First-principles data

Q: What does r²SCAN give for LuScAu in Pnma?
A: The unit cell volume (Z = 4) is 272.0 Å³.

Task: estimate the r2SCAN+D3(BJ) result for Pt2S3Se in C2/m.
Answer: unit cell volume 492.4 Å³, number of formula units Z 4 and volume per atom 20.52 Å³